First-principles data

We ran r2SCAN+rVV10 on C12H22Er2O23 [P1] and found that its elastic modulus c45 is 0.3 GPa, its elastic modulus c46 is 2.7 GPa and its elastic modulus c56 is 0.3 GPa.
We ran r²SCAN on Cs2Na2IrO4 [C2/m] and found that its elastic modulus c46 is -0.7 GPa.
When Co2Mn3S8 [C2/m] is calculated with r²SCAN, the elastic modulus c11 is 156 GPa, the elastic modulus c12 is 39.7 GPa, the elastic modulus c13 is 23.1 GPa, the elastic modulus c22 is 164 GPa, the elastic modulus c23 is 24.3 GPa and the elastic modulus c33 is 62.8 GPa.
We ran r²SCAN on NiP4 [P21/c] and found that its elastic modulus c44 is 73.0 GPa, its elastic modulus c55 is 74.6 GPa, its elastic modulus c66 is 49.9 GPa, its elastic modulus c15 is -14.3 GPa, its elastic modulus c25 is 1.7 GPa and its elastic modulus c35 is -23.2 GPa.
When Fe3CuSb12 [R-3] is calculated with r²SCAN, the elastic modulus c11 is 147 GPa, the elastic modulus c12 is 41.2 GPa, the elastic modulus c13 is 49.1 GPa, the elastic modulus c33 is 146 GPa, the elastic modulus c44 is 63.5 GPa and the elastic modulus c14 is -10.2 GPa.
When La4O3N [Cmmm] is calculated with r²SCAN, the elastic modulus c44 is 56.5 GPa, the elastic modulus c55 is 89.2 GPa and the elastic modulus c66 is 55.5 GPa.
When Mn4CoNi3Ge4 [Pm] is calculated with r²SCAN, the elastic modulus c44 is 56.6 GPa, the elastic modulus c55 is 55.1 GPa, the elastic modulus c66 is 65.8 GPa, the elastic modulus c15 is -0.1 GPa, the elastic modulus c25 is 6.0 GPa and the elastic modulus c35 is 1.0 GPa.
When LaZrNi2P2 [P-3m1] is calculated with r²SCAN, the elastic modulus c11 is 269 GPa, the elastic modulus c12 is 115 GPa, the elastic modulus c13 is 86.6 GPa, the elastic modulus c33 is 204 GPa, the elastic modulus c44 is 71.8 GPa and the elastic modulus c14 is 5.7 GPa.
When Sc2Zr5O13 [R3] is calculated with r²SCAN, the elastic modulus c15 is -24.0 GPa.
When Ba2SrGe2 [C2/c] is calculated with r²SCAN, the elastic modulus c46 is -1.3 GPa.
When Ca2Mn2C2N [C2/m] is calculated with r²SCAN, the elastic modulus c46 is 6.8 GPa.
When Mg7Ag2 [P-3m1] is calculated with r²SCAN, the elastic modulus c11 is 95.7 GPa, the elastic modulus c12 is 40.9 GPa, the elastic modulus c13 is 15.6 GPa, the elastic modulus c33 is 108 GPa, the elastic modulus c44 is 18.8 GPa and the elastic modulus c14 is 15.0 GPa.
When ZnGaAl6 [P4/mmm] is calculated with r²SCAN, the elastic modulus c11 is 135 GPa, the elastic modulus c12 is 62.0 GPa, the elastic modulus c13 is 62.7 GPa, the elastic modulus c33 is 133 GPa, the elastic modulus c44 is 34.8 GPa and the elastic modulus c66 is 34.9 GPa.
When CrNi5Cu2 [I4/mmm] is calculated with r²SCAN, the elastic modulus c11 is 266 GPa, the elastic modulus c12 is 160 GPa, the elastic modulus c13 is 158 GPa, the elastic modulus c33 is 262 GPa, the elastic modulus c44 is 133 GPa and the elastic modulus c66 is 127 GPa.
We ran r²SCAN on SrSiO3 [P-1] and found that its elastic modulus c45 is 4.3 GPa, its elastic modulus c46 is -0.4 GPa and its elastic modulus c56 is -8.4 GPa.
We ran r²SCAN on Sc3Au2 [P4/mbm] and found that its elastic modulus c11 is 123 GPa, its elastic modulus c12 is 101 GPa, its elastic modulus c13 is 81.8 GPa, its elastic modulus c33 is 122 GPa, its elastic modulus c44 is 39.1 GPa and its elastic modulus c66 is 39.8 GPa.